Calculated properties

* sodium chloride (NaCl): HSE06@PBE calculated energy band gap 6.46 eV [experiment: band gap = 8.5 eV (NaCl structure, approximate value)]
* monoclinic Ag(O$_{2}$)$_{2}$F (space group C2/m, #12): r2SCAN+rVV10 electron density-of-states effective mass 2.3 m₀, electron effective density of states (Nc) at room temperature 8.9e+19 per cm³, CB1–CB2 separation within the CBM spin channel 0.44 eV, hole effective mass m$_{h}$* 1.8 m₀, m*$_{DOS}$,h 2.6 m₀, effective density of states at the valence band edge at room temperature 1.1e+20 per cm³
* orthorhombic Rb$_{2}$AuBi (space group Cmcm, #63): LDA average volume per atom 35.0 Å^3/atom
* Ta4AlP (space group P4/mcc): r²SCAN modulus of rigidity 99.2 GPa, elastic modulus 257 GPa, Poisson's ratio 0.30, volumetric mass density 13.3 g/cm³, incompressibility K 209 GPa, universal anisotropy index A^U 0.10
* chalcopyrite zinc germanium nitride: r²SCAN volumetric mass density 6.06 g/cm³, energy relative to competing phases 6 meV per atom, cohesive energy per atom 4.04 eV per atom
* rhombohedral Zr$_{2}$Ru$_{3}$Sb$_{2}$ (space group R3m, #160), at 300 K: r²SCAN lattice thermal conductivity κ$_{L}$ of an individual 100 nm crystallite along the a axis 8.0 W/(m·K), grain-interior phonon thermal conductivity parallel to b at 100 nm grain size 8.0 W/(m·K), c-axis lattice thermal conductivity of a single 100 nm grain 6.8 W/(m·K)
* Pb2Zn2BiSbF2 (space group P4mm): GGA-PBEsol min. optical phonon freq. at Γ (imag. as negative) 30.60 cm-1
* tetragonal Pd$_{9}$CuSb$_{2}$ (space group P4/mmm, #123): r²SCAN ΔE$_{f}$ -0.28 eV per atom
* hexagonal Hf$_{4}$SbAs$_{2}$P (space group P$\bar{6}$m2, #187): r²SCAN interband ε$_{2}$ at 3 eV 10, interband ε$_{2}$ at 5 eV 10
* cubic NaCu$_{3}$MnS$_{4}$ (space group P$\bar{4}$3m, #215): r²SCAN lightness (L*) 49, colour parameter a* -3, b* value -14, chroma C* 15
* tetragonal BaMg$_{2}$IrZn (space group P4/mmm, #123): r²SCAN magnitude of the Mg quadrupole coupling constant 21.0 MHz, highest Mg NQR frequency 6.29 MHz, principal EFG component V$_{zz}$ at the Zn site -13.4 ×10²¹ V/m², (V$_{xx}$ − V$_{yy}$)/V$_{zz}$ at the Zn site 0.00, magnitude of the Zn quadrupole coupling constant 39.5 MHz, highest Zn NQR frequency 11.8 MHz
* tetragonal Ca$_{4}$BiSbN (space group I4mm, #107): r2SCAN+rVV10 Ca–N nearest-neighbor distance 2.39 Å, Ca–Bi nearest-neighbor distance 3.23 Å, Ca–Sb nearest-neighbor distance 3.23 Å
* Tl2SnMg2Te4 (space group C2/m): PET-OMat-S (machine-learned potential) average volume per atom 34.5 Å^3/atom
* orthorhombic AcCoNi$_{4}$ (space group Cmmm, #65): GGA-PBEsol ΔE$_{f}$ -0.12 eV per atom
* a-Si$_{0.38}$C$_{0.27}$H$_{0.35}$ (2.136 g/cm3): r2SCAN+rVV10 (remark: a learned potential made the glass; the alloy has partly unmixed) harmonic specific heat at 500 K 1.22 J/(g K), harmonic specific heat at 600 K 1.32 J/(g K)
* monoclinic CaAgSbTe$_{3}$ (space group P2$_{1}$/m, #11), Ca$_\text{Sb}$, in the growth that favours it most: r2SCAN+rVV10 with HSE06 band edges defect formation energy of the 0 charge state for E$_{F}$ at the valence band edge 0.39 eV, defect formation energy of the -1 charge state for E$_{F}$ at the valence band edge 0.40 eV
* tetragonal In$_{2}$AsP (space group I$\bar{4}$2d, #122), V$_\text{P}$, in the growth that favours it most: r2SCAN+rVV10 with HSE06 band edges (remark: further charges may be stable) defect formation energy E^f for a mid-gap Fermi level 1.70 eV
* rhombohedral Pt$_{2}$Ag$_{3}$ (space group R$\bar{3}$m, #166): GGA-PBEsol (remark: without LO-TO splitting) highest Γ-point phonon frequency 184 cm-1
* fergusonite lutetium niobate, +2% biaxial strain in the (001) plane: PET-MAD-S 1.6 (machine-learned potential) average volume per atom 12.1 Å^3/atom
* hexagonal NiSn (space group P6/mmm, #191): r²SCAN R(450 nm) 37 %, R(550 nm) 51 %, R(633 nm) 53 %, R(650 nm) 55 %
* gibbsite aluminum hydroxide: r2SCAN+rVV10 ΔE$_{f}$ -1.92 eV per atom [experiment: formation enthalpy = -308.8 kcal/mol (γ, gibbsite, 298 K)]
* crednerite CuMnO$_{2}$: r2SCAN+U (remark: without scattering by spins) κ$_{ph}$,a (300 K, r2SCAN+U BTE) 10.30 W/(m·K), b-axis lattice thermal conductivity κ$_{l}$ at room temperature from Boltzmann transport theory at the r²SCAN+U level 28.66 W/(m·K), c-axis lattice thermal conductivity at room temperature from the Boltzmann transport equation with r2SCAN+U 30.50 W/(m·K), maximum directional κ$_{L}$ at room temperature from the r2SCAN+U phonon Boltzmann transport equation 31.19 W/(m·K), r2SCAN+U BTE mean phonon thermal conductivity at room temperature neglecting phonon-isotope scattering 23.56 W/(m·K)
* Ag3TiSe4 (space group P-43m), (100) surface, ending in Ag over 2 Se: r2SCAN+rVV10 electron work function 4.25 eV
* Sr2CoGe2O7 (space group P-421m): r2SCAN+U average spin moment per Co atom including induced moments 3 μB